Simulation summary

When HfZrSi2As2 in P4mm is calculated with PET-OMAD-S (machine-learned potential), the wavenumber of the lowest-lying optical phonon at the Brillouin zone centre (negative if imaginary) is 87.66 cm-1. When alpha-CoNaPO4 is calculated with r²SCAN+U, the main component Vzz of the EFG tensor at Na is -1.14 ×10²¹ V/m², the sodium electric field gradient (EFG) asymmetry parameter is 0.78, the magnitude of the Na quadrupole coupling constant is 2.87 MHz, the Na NQR frequency ν_NQR (highest line) is 1.57 MHz, the main component Vzz of the EFG tensor at Co is 8.25 ×10²¹ V/m² and the cobalt electric field gradient (EFG) asymmetry parameter is 0.82. When VNb4Ta in #123 is calculated with r2SCAN, the mean Bader atomic volume of tantalum is 18.8 Å^3, the mean Bader atomic volume of niobium is 17.9 Å^3 and the mean Bader atomic volume of vanadium is 14.3 Å^3. When RhBa6Se2Br3 in #12 is calculated with r²SCAN+rVV10, the ρλ product along the least favorable axis is 118 ×10⁻¹⁶ Ω m² and the charge-current spin polarization Pj is 55 %. When Ta2MoSi2 in P4/mbm is calculated with PET-OMat-S (machine-learned potential), the formation energy per atom is -0.49 eV per atom. When Au2Na in #227 is calculated with r2SCAN, the bulk modulus is 84 GPa. When a random mixed crystal of SrFe0.5Mo0.5O3 in #221 is calculated with r²SCAN+U, the average sphere-integrated spin moment magnitude per Fe atom is 3.89 μB, the average sphere-integrated spin moment magnitude per Mo atom is 0.47 μB and the average sphere-integrated spin moment magnitude per O atom is 0.05 μB. We ran r²SCAN+rVV10 with HSE06 band edges on cubic CdSe(111)A deposited on hexagonal LaSeF(0001) and found that its valence-band offset (film minus the substrate) is 0.08 eV and its conduction-band offset (film minus the substrate) is -0.98 eV. When the (100) surface of VRuNiGa in I-4m2 (3.8 Å film) is calculated with PBEsol, the surface energy σ is 2.44 J/m². We ran HSE06 on Ga6AlAsSb6 in Imm2 (+1% uniaxial strain along [100]) and found that its calculated band gap Eg is 0.91 eV. When Cu2GeSe2Te in #44 is calculated with PET-OMat-S (machine-learned potential), the bulk modulus is 56 GPa. When α-ZnP2O6 is calculated with r²SCAN+rVV10, the bulk modulus is 93 GPa. We ran HSE06 on Heusler Co2MnSi (+2% biaxial strain in the (111) plane, other dimensions held) and found that its calculated band gap Eg is 0.00 eV. In the lab, unstrained Co2MnSi (full-Heusler, Fm-3m) shows a band gap of 0 eV (metallic, no gap). We ran HSE06 on Mn4Ac3CaO12 in #38 and found that its calculated bandgap Eg for a single spin orientation is 4.76 eV. When Eu2V2O7 in C2/m is calculated with r2SCAN, the orbital-resolved DOS at EF for Eu 5d (eV⁻¹ per Eu atom) is 0.019, the orbital-resolved DOS at EF for Eu 4f (eV⁻¹ per Eu atom) is 1.45, the orbital-resolved DOS at EF for V 3d (eV⁻¹ per V atom) is 0.18 and the orbital-resolved DOS at EF for O 2p (eV⁻¹ per O atom) is 0.021. When NpAc2LiS6 in #14 is calculated with r2SCAN, the mean Bader atomic volume of lithium is 3.7 Å^3, the mean Bader atomic volume of actinium is 24.5 Å^3, the mean Bader atomic volume of neptunium is 17.5 Å^3 and the mean Bader atomic volume of sulfur is 29.5 Å^3. We ran r2SCAN on Ca2RhO3 in Immm and found that its average spin moment per Rh atom including induced moments is 0.99 μB. When a MoY7Si8O28(011) slab in #1 is calculated with r2SCAN, the surface energy σ is 1.22 J/m². When orthorhombic Cr2Mo3O12 in Pbcn is calculated with r²SCAN+U, the nearest-neighbour Mo–O distance is 1.76 Å and the nearest-neighbour Cr–O distance is 1.95 Å. When AlPd3PtNi3 in #15 is calculated with r2SCAN, the mass per unit volume is 11.24 g/cm³, the average nearest-neighbor distance is 2.593 Å, the unit cell dimension a is 5.301 Å, the lattice parameter b is 15.13 Å, the length of lattice vector c is 5.292 Å and the angle between the a and c axes of the conventional cell is 92.86 deg. We ran r²SCAN+rVV10 on CrGeON in #129 and found that its Fermi-level density of states is 0.17 per eV per atom. When double perovskite TaLuBa2O6 is calculated with PBEsol, the wavenumber of the lowest-lying optical phonon at the Brillouin zone centre (negative if imaginary) is -71.76 cm-1. We ran r2SCAN on Pt2Mo-type VNi2 in Immm and found that its L* (CIELAB colour) is 84, its CIELAB a* (+ red, − green) is -2, its CIELAB b* is -3 and its CIE 1976 a,b chroma is 4. When CoIn4 in #139 is calculated with PBEsol, the calculated band gap Eg is 0.00 eV.